Computed values

1. B<sub>2</sub>LiO<sub>6</sub>Sb (No. 14): r2SCAN meta-GGA electron effective mass 1.30 m_e
2. AgBrCl<sub>3</sub>Ga (No. 1): DFT (PBEsol) electron effective mass 0.45 m_e
3. ordered In<sub>0.5</sub>Al<sub>0.5</sub>BN<sub>2</sub> (No. 82): DFT (PBEsol) electron effective mass 0.71 m_e
4. Mo<sub>3</sub>SSe<sub>5</sub> (No. 8), +1.5% biaxial strain in the (001) plane, other dimensions held: GFN1-xTB (tight binding) (remark: doubtful) electron effective mass 0.82 m_e
5. FNa<sub>3</sub>Te (No. 221): PBEsol+D3(BJ) electron effective mass 0.23 m_e
6. CsCaMnCl6 (C2): HSE12 (remark: doubtful) electron effective mass 6.72 m_e
7. SrMoO<sub>3</sub> (strontium molybdenum oxide) (No. 12): r2SCAN+U electron effective mass 1.10 m_e
8. huntite-type B<sub>4</sub>Fe<sub>3</sub>O<sub>12</sub>Sm: r2SCAN+U electron effective mass 33.00 m_e
9. C<sub>8</sub>H<sub>12</sub>O<sub>4</sub> (No. 2), at 6 GPa: rVV10 (remark: doubtful) electron effective mass 3.02 m_e
10. TlH2AsO4 (Fdd2): r2SCAN meta-GGA electron effective mass 1.20 m_e
11. Y<sub>2</sub>MnScS<sub>6</sub> (yttrium manganese scandium sulfide) (No. 14): r2SCAN meta-GGA electron effective mass 2.70 m_e
12. Bi<sub>2</sub>Se<sub>3</sub> (bismuth selenide) (No. 12): r2SCAN+rVV10 electron effective mass 0.26 m_e [lab value: Bi2Se3 (trigonal, R-3m): electron mass 0.15 m_e (density-of-states)]